Simulation summary

G0W0@r2SCAN run on SbSeBr (space group Pnma) finished: least direct gap by G0W0 from r2SCAN = 2.39 eV, excess of the least direct gap over the band gap by G0W0 from r2SCAN = 0.24 eV
G0W0@r2SCAN run on ordered Hg₀.₈Cd₀.₂O (space group C2), start: r²SCAN finished: least direct gap by G0W0 from r2SCAN = 2.28 eV, excess of the least direct gap over the band gap by G0W0 from r2SCAN = 0.03 eV
G0W0@r2SCAN run on Li1 Se2 Y1 (space group R3̄m), start: r²SCAN finished: least direct gap by G0W0 from r2SCAN = 4.23 eV, excess of the least direct gap over the band gap by G0W0 from r2SCAN = 1.25 eV
G0W0@r2SCAN run on Ca6ZrO8 (space group Fm-3m), start: r²SCAN finished: least direct gap by G0W0 from r2SCAN = 6.76 eV, excess of the least direct gap over the band gap by G0W0 from r2SCAN = 0.00 eV
G0W0@r2SCAN run on Ge2 Pd1 Se4 (space group P2/m), start: r²SCAN finished: least direct gap by G0W0 from r2SCAN = 1.76 eV, excess of the least direct gap over the band gap by G0W0 from r2SCAN = 0.35 eV
G0W0@r2SCAN run on ordered Ba₀.₅Ca₀.₅S (space group R3̄m), start: r²SCAN finished: least direct gap by G0W0 from r2SCAN = 4.37 eV, excess of the least direct gap over the band gap by G0W0 from r2SCAN = 0.50 eV
G0W0@r2SCAN run on S6 Sn1 Sr1 Zr2 (space group Pmn2₁), start: r²SCAN finished: least direct gap by G0W0 from r2SCAN = 2.01 eV, excess of the least direct gap over the band gap by G0W0 from r2SCAN = 0.00 eV
G0W0@r2SCAN run on Cu2 O4 Tl1 V1 (space group P4̄2₁c), start: r²SCAN finished: least direct gap by G0W0 from r2SCAN = 3.06 eV, excess of the least direct gap over the band gap by G0W0 from r2SCAN = 0.21 eV
G0W0@r2SCAN run on SnBrF (space group P4/nmm) finished: least direct gap by G0W0 from r2SCAN = 3.64 eV, excess of the least direct gap over the band gap by G0W0 from r2SCAN = 0.25 eV
G0W0@r2SCAN run on chalcopyrite-type LiPN₂ finished: least direct gap by G0W0 from r2SCAN = 6.86 eV, excess of the least direct gap over the band gap by G0W0 from r2SCAN = 0.92 eV
G0W0@r2SCAN run on Ga1 Na1 Te2 (space group I4/mcm), start: r²SCAN finished: least direct gap by G0W0 from r2SCAN = 1.45 eV, excess of the least direct gap over the band gap by G0W0 from r2SCAN = 0.19 eV
G0W0@r2SCAN run on inverse spinel Mg₂TiO₄ (space group Imma) finished: least direct gap by G0W0 from r2SCAN = 5.26 eV, excess of the least direct gap over the band gap by G0W0 from r2SCAN = 0.04 eV
G0W0@r2SCAN run on Ba3 Cd2 O3 Se2 (space group R3m), start: r²SCAN finished: least direct gap by G0W0 from r2SCAN = 3.26 eV, excess of the least direct gap over the band gap by G0W0 from r2SCAN = 0.00 eV
G0W0@r2SCAN run on MgIn2Te4 (space group P-42m), start: r²SCAN finished: least direct gap by G0W0 from r2SCAN = 1.83 eV, excess of the least direct gap over the band gap by G0W0 from r2SCAN = 0.00 eV
G0W0@r2SCAN run on ordered LiSn₀.₅Si₀.₅S₂ (space group I4̄2m), start: r²SCAN finished: least direct gap by G0W0 from r2SCAN = 2.92 eV, excess of the least direct gap over the band gap by G0W0 from r2SCAN = 0.03 eV
G0W0@r2SCAN run on half-Heusler TiPdSn (space group F-43m), start: r²SCAN finished: least direct gap by G0W0 from r2SCAN = 1.39 eV
G0W0@r2SCAN run on As1 Na1 Sr1 Te3 (space group P1) finished: least direct gap by G0W0 from r2SCAN = 2.41 eV, excess of the least direct gap over the band gap by G0W0 from r2SCAN = 0.22 eV
G0W0@r2SCAN run on Mg1 Na1 Sb1 (space group P4/nmm) finished: least direct gap by G0W0 from r2SCAN = 2.20 eV, excess of the least direct gap over the band gap by G0W0 from r2SCAN = 0.15 eV
G0W0@r2SCAN run on As2 Ba2 Cd1 (space group Cmc2₁), start: r²SCAN finished: least direct gap by G0W0 from r2SCAN = 1.17 eV, excess of the least direct gap over the band gap by G0W0 from r2SCAN = 0.00 eV